Co<sub>2</sub>PtPd in P4/nmm by r2SCAN meta-GGA -> magnetic moment 4.69 μB/formula unit
Ca3SbAs in Pnma by r2SCAN+rVV10 -> net magnetic moment 0.00 μB/formula unit
Li<sub>2</sub>CdGe in Pmmn by r2SCAN meta-GGA -> magnetic moment per formula unit 0.00 μB
GeWO<sub>4</sub> in P2<sub>1</sub>/c by DFT (PBEsol) -> total magnetic moment 0.00 μB per formula unit